formula  symmetry  functional  result
orthorhombic YGa  Cmcm  DFT-PBEsol  unit cell volume (8 atoms) 185.3 Å³; volume per atom 23.16 Å³
Ba2OICl  C2/m  r²SCAN+rVV10  unit cell volume (Z = 4) 638.4 Å³
Zr3VN  Cmcm  DFT-PBE  unit cell volume 346.3 Å³; number of atoms in the cell 20
tetragonal Mg2SiS4  I-42m  DFT-PBE  unit cell volume 334.7 Å³; number of atoms in the cell 14